Simulation summary

## NaAuTe (Pnma), element: Na
r2SCAN+rVV10, harmonic results
ratio of the lowest phonon gap's upper edge to its lower (1 if there is no gap) by r2SCAN: 1.08
zero-point energy by r2SCAN: 17.7 meV per atom
vibrational entropy at 298 K by r2SCAN: 150.9 J/(mol K)
mean frequency of Na's vibrations by r2SCAN: 119 cm⁻¹
mean force constant of Na by r2SCAN: 21 N/m
root-mean-square displacement of Na along one axis at 0 K by r2SCAN: 0.0841 Å

## SrScO(BO<sub>3</sub>) (Pnma)
r2SCAN, harmonic results
ratio of the lowest phonon gap's upper edge to its lower (1 if there is no gap) by r2SCAN: 1.04
zero-point energy by r2SCAN: 83.7 meV per atom
vibrational entropy at 298 K by r2SCAN: 122.5 J/(mol K)

## Cs<sub>2</sub>KTiF<sub>6</sub> (I4/mmm)
r2SCAN, harmonic results
ratio of the lowest phonon gap's upper edge to its lower (1 if there is no gap) by r2SCAN: 1.14
zero-point energy by r2SCAN: 35.9 meV per atom
vibrational entropy at 298 K by r2SCAN: 356 J/(mol K)

## Nb<sub>2</sub>Sn (Cmcm), element: Sn
r2SCAN, harmonic results
ratio of the lowest phonon gap's upper edge to its lower (1 if there is no gap) by r2SCAN: 1
zero-point energy by r2SCAN: 30.2 meV per atom
vibrational entropy at 298 K by r2SCAN: 98.7 J/(mol K)
mean frequency of Sn's vibrations by r2SCAN: 148 cm⁻¹
mean force constant of Sn by r2SCAN: 168 N/m
root-mean-square displacement of Sn along one axis at 0 K by r2SCAN: 0.0331 Å

## CaYAlO<sub>4</sub> (C2/m)
r2SCAN, harmonic results
ratio of the lowest phonon gap's upper edge to its lower (1 if there is no gap) by r2SCAN: 1
zero-point energy by r2SCAN: 68.6 meV per atom
vibrational entropy at 298 K by r2SCAN: 127.4 J/(mol K)

## LiSrSb (P6<sub>3</sub>/mmc), element: Sr
r2SCAN, harmonic results
ratio of the lowest phonon gap's upper edge to its lower (1 if there is no gap) by r2SCAN: 1.29
zero-point energy by r2SCAN: 30.7 meV per atom
vibrational entropy at 298 K by r2SCAN: 111.6 J/(mol K)
harmonic heat capacity at 298 K by r2SCAN: 69.6 J/(mol K)
mean frequency of Sr's vibrations by r2SCAN: 97 cm⁻¹

## double perovskite La<sub>2</sub>MgGeO<sub>6</sub>, element: La
r2SCAN, harmonic results
ratio of the lowest phonon gap's upper edge to its lower (1 if there is no gap) by r2SCAN: 1.07
zero-point energy by r2SCAN: 63.5 meV per atom
vibrational entropy at 298 K by r2SCAN: 203 J/(mol K)
mean frequency of La's vibrations by r2SCAN: 130 cm⁻¹
mean force constant of La by r2SCAN: 184 N/m
root-mean-square displacement of La along one axis at 0 K by r2SCAN: 0.0333 Å

## CaF2 (Pnma)
r2SCAN, harmonic results
ratio of the lowest phonon gap's upper edge to its lower (1 if there is no gap) by r2SCAN: 1
zero-point energy by r2SCAN: 47.6 meV per atom
vibrational entropy at 298 K by r2SCAN: 70.8 J/(mol K)
measured: CaF2 (fluorite, Fm-3m): standard entropy = 68.9 J/(mol K) (298 K)

## HgAu<sub>2</sub>Se<sub>2</sub> (C2/m)
r2SCAN+rVV10, harmonic results
ratio of the lowest phonon gap's upper edge to its lower (1 if there is no gap) by r2SCAN: 1.47
zero-point energy by r2SCAN: 21.0 meV per atom
vibrational entropy at 298 K by r2SCAN: 246.0 J/(mol K)

## L21 HfMnRh<sub>2</sub>
r2SCAN, harmonic results
ratio of the lowest phonon gap's upper edge to its lower (1 if there is no gap) by r2SCAN: 1.13
zero-point energy by r2SCAN: 29.5 meV per atom
vibrational entropy at 298 K by r2SCAN: 133.6 J/(mol K)

## willemite-II Si3N4 (I-43d)
r2SCAN, harmonic results
ratio of the lowest phonon gap's upper edge to its lower (1 if there is no gap) by r2SCAN: 1.19
zero-point energy by r2SCAN: 115.6 meV per atom
vibrational entropy at 298 K by r2SCAN: 56.7 J/(mol K)
measured: Si3N4 (phase not stated): standard entropy = 64.2 J/(mol K) (298.15 K)

## Rb<sub>3</sub>Mo<sub>7</sub>S<sub>14</sub>F<sub>3</sub> (P-1)
r2SCAN+rVV10, harmonic results
ratio of the lowest phonon gap's upper edge to its lower (1 if there is no gap) by r2SCAN: 1.15
zero-point energy by r2SCAN: 47.8 meV per atom
vibrational entropy at 298 K by r2SCAN: 697 J/(mol K)